DFT results

Formula & Symmetry & Case & Theory & Remark & Result & observed \\
\hline
Cr2VMoO6 & R3, No. 146 & - & HSE06 hybrid DFT & - & calculated band gap 2.29 eV & - \\
LuY7O12 & I2_12_12_1, No. 24 & - & r2SCAN meta-GGA & signs depend on the cell's orientation & piezoelectric stress coefficient (e14) 0.00 C/m²; piezoelectric stress coefficient (e25) 0.01 C/m²; piezoelectric stress coefficient (e36) 0.02 C/m² & - \\
MgTlP & R-3m, No. 166 & - & r²SCAN+rVV10 & - & field gradient Vzz (Mg) 0.52 ×10²¹ V/m²; field gradient's asymmetry (Mg) 0.00; quadrupole coupling size (Mg) 2.51 MHz; highest NQR line (Mg) 0.753 MHz; field gradient Vzz (Tl) -7.54 ×10²¹ V/m²; field gradient's asymmetry (Tl) 0.00 & - \\
SmCuO3 & Pm-3m & - & PBEsol+DMFT & - & largest lasting moment of a d shell in the paramagnet 0.091 μB; largest instantaneous moment of a d shell 0.947 μB; mass enhancement of the quasiparticles 1.288 & - \\
Tl3TeBr & C2/m, No. 12 & (100)-plane biaxial strain: +3% & evGW@r²SCAN & - & calculated band gap 1.10 eV & - \\
monoclinic LaTaO4 & - & lanthanum-on-tantalum antisite defect (La_{Ta}) & HSE06 hybrid DFT & further charges may be stable & transition level above valence band (0/-2) 1.46 eV; transition level below conduction band (0/-2) 3.57 eV & - \\
NaLaTi2O6 & R3, No. 146 & - & r²SCAN shifted to the HSE06 gap & - & onset of direct absorption at 1 per μm 3.97 eV; calculated onset above band gap 0.16 eV; onset of direct absorption at 10 per μm 4.31 eV; direct absorption at 589 nm 0.00 per μm; efficiency of an ideal solar cell 0.5 μm thick by direct absorption 0.0 % & - \\
SrPdIn2Ge & I4mm, No. 107 & - & r2SCAN meta-GGA & - & electrons per atom (filled shells, Pd 4d) 9.4; band centre from the Fermi level (filled shells, Pd 4d) -3.22 eV; electrons per atom (filled shells, In 5s) 1.2; band centre from the Fermi level (filled shells, In 5s) -5.61 eV; electrons per atom (filled shells, In 5p) 2.1; band centre from the Fermi level (filled shells, In 5p) -3.29 eV & - \\
RbTl2IrBr6 & Pmmn, No. 59 & - & r²SCAN+rVV10 & - & electrons per atom (filled shells, Rb 4p) 6.0; band centre from the valence band top (filled shells, Rb 4p) -10.74 eV; electrons per atom (filled shells, Tl 6s) 2.0; band centre from the valence band top (filled shells, Tl 6s) -4.12 eV; electrons per atom (filled shells, Tl 6p) 0.8; electrons per atom (filled shells, Ir 5d) 7.6 & - \\
SiC & P6_3mc, No. 186 & phosphorus substitutional on silicon (P_{Si}), Wyck. 2b, frac. coords. 1/3 2/3 0.44 & r²SCAN with HSE06 band edges & further charges may be stable & transition level above valence band (+1/0) 2.80 eV; transition level below conduction band (+1/0) 0.07 eV & SiC (4H, P63mc): defect level below the conduction band = 93 meV (for P, donor, deeper of two levels); SiC (phase not stated): defect level below the conduction band = 120 meV (for P, donor, cubic site) \\
DySBr & Pmmn, No. 59 & - & r²SCAN+rVV10 & - & nearest neighbours (Dy–S) 2.71 Å; nearest neighbours (Dy–Br) 2.80 Å & - \\
ErZnAsO & P4/nmm, No. 129 & - & r²SCAN shifted to the HSE06 gap & - & refractive index at long wavelengths 3.04; electronic permittivity 9.21; refractive index at 589 nm 3.42; birefringence at long wavelengths 0.167; birefringence at 589 nm 0.339; onset of direct absorption at 1 per μm 2.37 eV & - \\
SrMg5N2Sb2 & I4/mmm, No. 139 & - & B3PW91 & - & calculated band gap 1.20 eV & - \\
Ti3Mo3Al2 & Pmm2, No. 25 & - & r2SCAN meta-GGA & - & density of states within about 0.2 eV of the Fermi level 1.277 states/eV per atom & - \\
neptunite (KNa2LiFe2Ti2Si8O24) & - & - & r²SCAN+U & - & nearest neighbours (Si–O) 1.59 Å; nearest neighbours (Ti–O) 1.72 Å; nearest neighbours (Fe–O) 1.98 Å; nearest neighbours (Li–O) 2.05 Å; nearest neighbours (Na–O) 2.38 Å; nearest neighbours (K–O) 2.77 Å & - \\
Mg8AgAu2 & Immm, No. 71 & - & r2SCAN meta-GGA & - & plasma frequency 5.90 eV; rms Fermi velocity 9.42 ×10⁵ m/s; resistivity times mean free path 14.2 ×10⁻¹⁶ Ω m²; lowest plasma frequency 5.31 eV; highest plasma frequency 6.56 eV; resistivity times mean free path along best axis 11.8 ×10⁻¹⁶ Ω m² & - \\